Simulation summary

* ZrSnO4 [#13]: a fit to the RPA's screening (on r²SCAN's bands) inverse screening length μ 1.44 Å⁻¹
* YSc2N3 [Pmmn], C substituting for N (next to 4 Sc and 2 Y), 2.78% C: r²SCAN+rVV10 (remark: doubtful: the moment doesn't fit the electron count, so bands are partly filled on this k-mesh) net magnetic moment of the simulation cell (spin only) 0.644 Bohr magnetons, maximum local spin moment 0.238 Bohr magnetons
* CrAs2 [Pnnm]: SevenNet-0 (machine-learned potential) (remark: not the ground state; doubtful: it relaxed to a cell whose proportions differ from the given one's by over 8%; without LO-TO splitting) highest-frequency Γ mode without LO–TO splitting 268 cm⁻¹
* brookite TiO2 [#61], +3.38% shear, axes [001] and [010]: r2SCAN average distance from each atom to its closest neighbor 1.887 Å, d_min(Ti–first shell) 1.869 Å, distance from titanium to the furthest atom in its first coordination sphere 2.105 Å